DFT results

DFT (r2SCAN) predicts that hexagonal CuIn2Zr6 (P-62m, no. 189) has an elastic constant C11 of 178 GPa, an elastic constant C12 of 75.7 GPa, an elastic constant C13 of 73.3 GPa, an elastic constant C33 of 158 GPa and an elastic constant C44 of 56.6 GPa.
DFT (r2SCAN) gives monoclinic Ca2Ge2NNi2 (C2/m, no. 12) an elastic constant C46 of 15.1 GPa.
r²SCAN+rVV10 gives monoclinic Nb2Te3 (C2/m, no. 12) an elastic constant C44 of 50.0 GPa, an elastic constant C55 of 28.1 GPa, an elastic constant C66 of 47.2 GPa, an elastic constant C15 of -14.6 GPa, an elastic constant C25 of -14.8 GPa and an elastic constant C35 of -26.9 GPa.
r²SCAN+rVV10 predicts that triclinic C22H18CdN8O8 (P-1, no. 2) has an elastic constant C24 of 1.3 GPa, an elastic constant C25 of -0.2 GPa, an elastic constant C26 of 0.9 GPa, an elastic constant C34 of 0.1 GPa, an elastic constant C35 of 19.9 GPa and an elastic constant C36 of -1.8 GPa.
DFT (r2SCAN) gives rhombohedral Ag2Cu9Y (R-3m, no. 166) an elastic constant C11 of 187 GPa, an elastic constant C12 of 97.3 GPa, an elastic constant C13 of 94.4 GPa, an elastic constant C33 of 201 GPa, an elastic constant C44 of 46.1 GPa and an elastic constant C14 of 5.8 GPa.
DFT (r2SCAN) gives ScZrCoSi2 (C2/m) an elastic constant C11 of 278 GPa, an elastic constant C12 of 97.9 GPa, an elastic constant C13 of 68.4 GPa, an elastic constant C22 of 246 GPa, an elastic constant C23 of 73.8 GPa and an elastic constant C33 of 279 GPa.
r²SCAN+rVV10 predicts that monoclinic In2Li2SeTe3 (C2, no. 5) has an elastic constant C46 of 1.0 GPa.
DFT (r2SCAN) predicts that monoclinic FNbO2 (Cc, no. 9) has an elastic constant C11 of 55.4 GPa, an elastic constant C12 of -34.0 GPa, an elastic constant C13 of 4.5 GPa, an elastic constant C22 of 76.9 GPa, an elastic constant C23 of 27.1 GPa and an elastic constant C33 of 131 GPa.
DFT (r2SCAN) gives tetragonal Ca4GeP4 (P42/nmc, no. 137) an elastic constant C11 of 110 GPa, an elastic constant C12 of 35.7 GPa, an elastic constant C13 of 38.4 GPa, an elastic constant C33 of 80.4 GPa, an elastic constant C44 of 33.4 GPa and an elastic constant C66 of 43.5 GPa.
DFT (r2SCAN) gives monoclinic Al2Se3 (Cc, no. 9) an elastic constant C11 of 53.5 GPa, an elastic constant C12 of 17.4 GPa, an elastic constant C13 of 15.1 GPa, an elastic constant C22 of 57.3 GPa, an elastic constant C23 of 18.5 GPa and an elastic constant C33 of 93.1 GPa.
r²SCAN+U gives triclinic Fe3La4NiO12 (P-1, no. 2) an elastic constant C44 of 87.0 GPa, an elastic constant C55 of 86.6 GPa, an elastic constant C66 of 68.2 GPa, an elastic constant C14 of 1.2 GPa, an elastic constant C15 of -4.2 GPa and an elastic constant C16 of -0.6 GPa.
DFT (r2SCAN) predicts that tetragonal Ga3Sm5 (P4/ncc, no. 130) has an elastic constant C11 of 94.4 GPa, an elastic constant C12 of 31.2 GPa, an elastic constant C13 of 43.6 GPa, an elastic constant C33 of 66.3 GPa, an elastic constant C44 of 30.2 GPa and an elastic constant C66 of 33.5 GPa.